Simulation summary

tetragonal La<sub>2</sub>Sc<sub>2</sub>O (lanthanum scandium oxide) (No. 123) | r2SCAN | net magnetic moment 0.00 μB/formula unit
monoclinic Rb<sub>2</sub>FeO<sub>3</sub> (rubidium iron oxide) (No. 15) | r2SCAN | total magnetic moment 0.00 μB per formula unit
orthorhombic Mo-Al-Co compound Mo<sub>2</sub>AlCo<sub>5</sub> (No. 38) | r2SCAN (remark: doubtful; another spin order may be lower) | net moment 0.74 μB per formula unit
monoclinic K<sub>3</sub>CuAu<sub>2</sub>As<sub>2</sub> (potassium copper gold arsenide) (No. 12) | r²SCAN+rVV10 | magnetic moment 0.00 μB/formula unit
K2CrCl4 (P4/mmm) | r²SCAN+U | magnetic moment 0.00 μB/formula unit
orthorhombic CoCl<sub>2</sub>·2H<sub>2</sub>O (No. 71) | PBE | net moment 0.00 μB/formula unit
orthorhombic Fe<sub>4</sub>O<sub>5</sub> (iron oxide) (No. 63) | r²SCAN+rVV10 (remark: in its own antiferromagnetic order) | total spin moment per formula unit 0.00 μB
tetragonal Na<sub>2</sub>InAlTe<sub>4</sub> (sodium indium aluminum telluride) (No. 82) | HSE06 | net magnetic moment 0.00 μB/formula unit